r²SCAN+rVV10 run on MnN2S2 [P-3m1, trigonal] finished: cell volume = 93.60 Å³, number of formula units Z = 1
PET-OMat-S (machine-learned potential) run on Nb4TaN5 [P-6m2, hexagonal] finished: cell volume V = 110.7 Å³, number of formula units Z = 1
GGA-PBEsol run on AlScYN3 [Imm2, orthorhombic] finished: conventional cell volume = 137.3 Å³, number of atoms in the cell = 12
r²SCAN run on Ga3IrRu3Si2 [I4mm, tetragonal] finished: conventional cell volume = 241.0 Å³, number of formula units Z = 2, volume per atom = 13.39 Å³
PET-OMat-S+D3(BJ) (machine-learned potential) run on ZnCdCl4 [C2/m, monoclinic] finished: unit cell volume = 279.0 Å³, number of formula units Z = 2
PET-OMat-S (machine-learned potential) run on ScInZnSe3 [Cmcm] finished: unit cell volume (24 atoms) = 609.3 Å³, volume per atom = 25.39 Å³
r²SCAN run on Fe4VTa3P4 [Pm, monoclinic] finished: unit cell volume = 146.0 Å³, number of formula units Z = 1
GGA-PBE run on Al2NP [R3m, rhombohedral] finished: unit-cell volume (hexagonal axes) = 183.7 Å³, number of formula units Z = 3, volume per atom = 15.31 Å³
LDA run on Ru2N [I4_1/amd, tetragonal] finished: volume of the conventional unit cell (Z = 4) = 130.3 Å³
r²SCAN run on Zr5Si3C [P63/mcm] finished: volume of the unit cell = 311.6 Å³, number of formula units Z = 2
EAM (force field) run on CuPd3Fe2 [P4/mmm, tetragonal] finished: cell volume V (Z = 1) = 80.35 Å³
GGA-PBEsol run on CaGa2 [P6/mmm] finished: volume of the unit cell = 63.90 Å³, number of formula units Z = 1
PET-OMAD-S (machine-learned potential) run on Ge3Si13 [Cm] finished: cell volume V = 654.8 Å³, number of formula units Z = 2
LDA run on IrPbRbH6 [F-43m, cubic] finished: volume of the unit cell = 456.7 Å³, number of formula units Z = 4
r²SCAN run on BePdAs [F-43m, cubic] finished: conventional cell volume (Z = 4) = 184.0 Å³
r²SCAN run on ZrSc5N6 [C2/m, monoclinic] finished: cell volume = 275.3 Å³, number of atoms in the cell = 24
r²SCAN run on Lu4N2S2Se [C2/m] finished: conventional cell volume (Z = 2) = 365.5 Å³, volume per atom = 20.31 Å³
r²SCAN run on HfMnSi [Pnma] finished: unit cell volume (Z = 4) = 187.6 Å³
GGA-PBE run on Ga4SbAs3 [I-42m, tetragonal] finished: unit cell volume = 404.2 Å³, number of formula units Z = 2, volume per atom = 25.26 Å³
r²SCAN run on ZrNaK2OF5 [I4mm, tetragonal] finished: cell volume = 313.9 Å³, number of atoms in the cell = 20
PET-OMat-S (machine-learned potential) run on Pd7Sn3 [C2/m] finished: unit-cell volume = 339.1 Å³, number of formula units Z = 2
r²SCAN+U run on FeMg3Si2O8 [P2_1/c, monoclinic] finished: unit cell volume (Z = 2) = 294.0 Å³
r²SCAN run on AuHf5Sb3 [P6_3/mcm, hexagonal] finished: cell volume = 375.3 Å³, number of formula units Z = 2
HSE06 run on Al3Co [P6_3/mmc, hexagonal] finished: cell volume (8 atoms) = 109.0 Å³
r²SCAN run on GaRuSr [P4/nmm, tetragonal] finished: cell volume V (6 atoms) = 142.6 Å³
r²SCAN run on ErNiP [P63/mmc] finished: volume of the unit cell = 195.7 Å³, number of formula units Z = 4, volume per atom = 16.31 Å³
r²SCAN run on Pt2Nb3Ti4 [P-3m1, trigonal] finished: unit cell volume = 145.6 Å³, number of atoms in the cell = 9
r²SCAN run on CoRu2Sb [Fm-3m] finished: unit cell volume = 230.9 Å³, number of atoms in the cell = 16
r²SCAN+rVV10 run on K2AlF5 [P4/mmm] finished: unit cell volume (Z = 1) = 125.0 Å³
HSEsol+SOC run on Cs2GeP2 [Ibam, orthorhombic] finished: unit-cell volume (20 atoms) = 663.4 Å³
BEEF-vdW run on NiZnYGe2 [F222, orthorhombic] finished: unit-cell volume = 346.2 Å³, number of atoms in the cell = 20, volume per atom = 17.31 Å³
TM run on yavapaiite-type BaGeP2O8 [C2/m] finished: unit-cell volume (24 atoms) = 307.9 Å³